Simulation summary

## ThAl$_4$C$_4$ [I4/m]
r²SCAN results
conventional cell volume: 225.4 Å³
number of formula units Z: 2

## NaLiBeF$_4$ [R-3]
r²SCAN results
cell volume (hexagonal axes, 126 atoms): 1502 Å³

## niobium phosphide (NbP) [Cmcm]
RPBE results
unit cell volume: 124.8 Å³
number of formula units Z: 4
volume per atom: 15.60 Å³

## Nb$_5$Cr [Cmmm]
optB88-vdW results
cell volume (12 atoms): 204.4 Å³

## Ta$_4$HfB$_6$ [P2/m]
GGA-PBEsol results
cell volume (11 atoms): 117.9 Å³

## barium zinc tungstate (Ba$_2$ZnWO$_6$) [Fm-3m]
revPBE results
volume of the unit cell (40 atoms): 564.0 Å³

## CsLuNiSe$_3$ [P2$_1$/m]
r²SCAN+rVV10 results
unit cell volume: 349.8 Å³
number of formula units Z: 2

## Pt$_3$Cu$_2$ [C2/m]
EAM (force field) results
cell volume V: 137.2 Å³
number of formula units Z: 2

## chromium vanadate (CrVO$_4$) [Cmmm]
GGA-PBEsol results
unit cell volume: 113.8 Å³
number of formula units Z: 2

## SnGe$_4$SSe$_4$ [R3m]
GGA-PBEsol results
volume of the unit cell (hexagonal axes, 30 atoms): 667.6 Å³
volume per atom: 22.25 Å³

## BiAlO$_3$ [P6$_3$/mmc]
GGA-PBE results
cell volume (10 atoms): 131.7 Å³

## TaMoC$_2$ [R-3m]
GGA-PBE results
unit-cell volume (hexagonal axes, Z = 3): 129.6 Å³

## MgPt$_2$Ni [Cmmm]
MACE-MPA-0 (machine-learned potential) results
conventional cell volume: 115.3 Å³
number of formula units Z: 2

## B2 ruthenium aluminide
r²SCAN results
cell volume (Z = 1): 26.58 Å³

## InBSb$_2$ [P3m1]
LDA results
cell volume V: 99.36 Å³
number of formula units Z: 1

## InYAl$_2$N$_4$ [P-42m]
r²SCAN results
volume of the unit cell: 106.9 Å³
number of formula units Z: 1
volume per atom: 13.36 Å³

## ScBN2 [P3m1]
GGA-PBEsol results
unit cell volume (Z = 1): 39.97 Å³
volume per atom: 9.992 Å³

## YRuIrGa$_2$ [I-4m2]
r²SCAN results
volume of the conventional unit cell: 178.1 Å³
number of atoms in the cell: 10
volume per atom: 17.81 Å³

## ZrSi5N8 [I-4]
GFN1-xTB (tight binding) results
unit cell volume: 308.7 Å³
number of atoms in the cell: 28

## CaBe8N6 [R-3]
r²SCAN results
volume of the conventional unit cell (hexagonal axes): 381.6 Å³
number of atoms in the cell: 45
volume per atom: 8.480 Å³

## Zr3TiC2Pb2 [P3m1]
GGA-PBEsol results
unit-cell volume: 139.5 Å³
number of formula units Z: 1

## Ga$_8$Te$_3$Se$_3$S$_2$ [Pm]
PET-OMAD-S+D3(BJ) (machine-learned potential) results
volume of the conventional unit cell: 385.3 Å³
number of formula units Z: 1

## tin dioxide (SnO$_2$) [Fddd]
rigid-ion Morse (force field) results
cell volume V: 1159 Å³
number of atoms in the cell: 48
volume per atom: 24.14 Å³

## LiY$_2$Pt [Fm-3m]
SevenNet-0 (machine-learned potential) results
unit cell volume (Z = 4): 352.1 Å³